Simulation summary

crystal  case  method  remark  result
Y in place of Co at the interface of CoSi2(001) on Si(001), with half a plane of Co  1.69×10¹⁴ per cm²  DFT (r2SCAN)  another sort of site lies lower; the contact is strongly strained; a lone dopant may differ; an idealized interface; this method failed its lab check  segregation energy (from the interior of CoSi2) -3.74 eV
TiN(111)/GaN(10-10) interface with Si substituted for Ga  impurity sheet density 0.76×10¹⁴ cm⁻²  DFT (r2SCAN)  another sort of site lies lower; the reference site may not be converged; an idealized interface; this method failed its lab check on Si and Ge  segregation energy (from the interior of GaN) -1.62 eV
Al in place of Si at the interface of SiO2 on Si(001), graded model  0.42×10¹⁴ per cm²  DFT (r2SCAN)  an idealized interface; this method failed its lab check  segregation energy (from the interior of Si) -0.87 eV
NiGe(212)/Ge(001) interface with Sn substituted for Ge  impurity sheet density 1.55×10¹⁴ cm⁻²  hybrid DFT (HSE06)  the contact is strongly strained; an idealized interface; the same calculation in r2SCAN failed its lab check  segregation energy (from the interior of Ge) -0.41 eV; segregation energy (from the interior of NiGe) -0.36 eV; partition energy (inside NiGe less inside Ge) -0.05 eV
HfN(111)/GaN(0001) interface with C substituted for N  impurity sheet density 2.85×10¹⁴ cm⁻²  DFT (r2SCAN)  the reference site may not be converged; a lone dopant may differ; an idealized interface; this method failed its lab check on Si and Ge  segregation energy (from the interior of GaN) -1.90 eV; segregation energy (from the interior of HfN) 0.33 eV; partition energy (inside HfN less inside GaN) -2.24 eV
C49-TiSi2(010)/Si(001) interface with La substituted for Ti  impurity sheet density 0.84×10¹⁴ cm⁻²  DFT (r2SCAN)  the contact is strongly strained; an idealized interface; this method failed its lab check  segregation energy (from the interior of C49-TiSi2) -3.95 eV
bismuth replacing silicon at the interface of C54 TiSi2(010) on Si(001)  impurity sheet density 1.35×10¹⁴ cm⁻²  hybrid DFT (HSE06)  the contact is strongly strained; the reference site may not be converged; an idealized interface; the same calculation in r2SCAN failed its lab check  segregation energy (from the interior of Si) -1.29 eV; segregation energy (from the interior of C54-TiSi2) -1.22 eV; partition energy (inside C54-TiSi2 less inside Si) -0.07 eV
boron sitting on aluminum or gallium sites where the Al0.5Ga0.5As layer meets the underlying GaAs(001)  impurity sheet density 1.56×10¹⁴ cm⁻²  DFT (r2SCAN)  -  segregation energy (from the interior of GaAs) 0.00 eV; segregation energy (from the interior of Al0.5Ga0.5As) -0.06 eV; partition energy (inside Al0.5Ga0.5As less inside GaAs) 0.05 eV; shift of the band offsets (Al0.5Ga0.5As less GaAs) 0.00 eV
Ga in place of Si at the interface of C54-TiSi2(311) on Si(111)  1.3×10¹⁴ per cm²  hybrid DFT (HSE06)  the contact is strongly strained; the reference site may not be converged; an idealized interface; the same calculation in r2SCAN failed its lab check  segregation energy (from the interior of Si) -1.35 eV; segregation energy (from the interior of C54-TiSi2) -0.79 eV; partition energy (inside C54-TiSi2 less inside Si) -0.56 eV
As in place of Ge or Si at the interface of Ti5Si3(0001) on Si0.5Ge0.5(111)  1.88×10¹⁴ per cm²  DFT (r2SCAN)  another sort of site lies lower; the contact is strongly strained; the reference site may not be converged; an idealized interface; this method failed its lab check  segregation energy (from the interior of Si0.5Ge0.5) -1.44 eV; segregation energy (from the interior of Ti5Si3) -0.27 eV; partition energy (inside Ti5Si3 less inside Si0.5Ge0.5) -1.17 eV
B substituting for Al, Ga or In at the In0.5Al0.5As/In0.5Ga0.5As(001) interface  impurity sheet density 0.72×10¹⁴ cm⁻²  DFT (r2SCAN)  -  segregation energy (from the interior of In0.5Ga0.5As) 0.00 eV; segregation energy (from the interior of In0.5Al0.5As) -0.09 eV; shift of the band offsets (In0.5Al0.5As less In0.5Ga0.5As) 0.00 eV
Te in place of As at the interface of Pt(001) on GaAs(001)  1.56×10¹⁴ per cm²  DFT (r2SCAN)  the reference site may not be converged; a lone dopant may differ; an idealized interface; this method failed its lab check on Si and Ge  segregation energy (from the interior of GaAs) -1.25 eV